Formula & Space group & Theory & Result \\
\hline
TiRu2 & I4/mcm & GGA-PBEsol & volume of the conventional unit cell (12 atoms) 173.9 Å³; volume per atom 14.49 Å³ \\
CuP$_{15}$ & P$\bar{1}$, No. 2 & r²SCAN+rVV10 & cell volume 628.2 Å³; number of atoms in the cell 32 \\
Al$_{20}$FeY$_{11}$O$_{48}$ & F222, No. 22 & r²SCAN & unit-cell volume (Z = 4) 3437 Å³ \\
Tm3O4Cl & Cmcm & r²SCAN+rVV10 & unit cell volume 505.9 Å³; number of formula units Z 4 \\
Ni4Mg3In5 & P-43m & HISS & cell volume (Z = 1) 228.1 Å³ \\
Co$_{2}$HfBSi & I4mm, No. 107 & HISS & volume of the conventional unit cell 112.9 Å³; number of atoms in the cell 10 \\
Al$_{2}$Ru$_{3}$Ti & Cmmm, No. 65 & PET-MAD-S 1.6 (machine-learned potential) & unit-cell volume 163.9 Å³; number of formula units Z 2 \\
rhombohedral FeBiO$_{3}$ & - & GGA-PBEsol & unit cell volume (hexagonal axes, Z = 6) 363.0 Å³ \\